Computed values

DFT (r2SCAN) gives LaFeCN (No. 129) an enthalpy of formation of -0.56 eV/atom.

r²SCAN+rVV10 gives Pb2TeBr2 (No. 164) an enthalpy of formation of -0.79 eV/atom.

DFT (LDA) predicts that LuTi2Al4 (No. 139) (remark: doubtful: it includes the strain energy of another functional's geometry) has an enthalpy of formation of -0.41 eV/atom.

r²SCAN+rVV10 predicts that RbBaAs (No. 62) has an enthalpy of formation of -1.00 eV/atom.

DFT (LDA) predicts that zinc tin antimonide (ZnSnSb2) (No. 122) (remark: doubtful: it includes the strain energy of another functional's geometry) has an enthalpy of formation of -0.02 eV/atom.

DFT (r2SCAN) gives VPdAu2 (P21/m) an enthalpy of formation of -0.15 eV/atom.

MACE-MPA-0 (machine-learned potential) predicts that Cs2CdGeS2O2 (No. 5) has an enthalpy of formation of -1.19 eV/atom.

DFT (r2SCAN) gives Mg3Ta2Al18 (No. 227) an enthalpy of formation of -0.14 eV/atom.